First-principles data

monoclinic Au3RhSb2 (space group P2_1/c, no. 14) | PET-MAD, harmonic, on a structure that the potential relaxed and DFT didn't | lowest zone-center optical phonon frequency (MLIP, imaginary shown as negative): 6 cm-1 | highest Γ-point phonon frequency without LO-TO splitting (machine-learning potential): 226 cm-1 | MLIP-predicted frequency of the softest cell-doubling mode (negative for an unstable mode): 6 cm-1 | imaginary soft-mode frequency from an ML potential (most negative value, 0 if none): 0 cm-1 | highest phonon frequency from a machine-learned interatomic potential: 226 cm-1 | average phonon frequency from a machine-learning interatomic potential: 112 cm-1
tetragonal SnZnAg2Te4 (space group I-4, no. 82), T = 300 K | r2SCAN+rVV10 | lattice thermal conductivity: 1.5 W/m-K | isotope-pure lattice thermal conductivity (LTC): 1.5 W/m-K | lattice thermal conductivity of a polycrystal with 100 nm grains: 0.86 W/m-K | lattice contribution to the thermal diffusivity: 1.1 mm²/s | heat capacity at constant volume (Cv): 1.28 MJ/(m³ K) | heat-capacity-weighted anharmonic phonon linewidth as a percentage of frequency: 4.3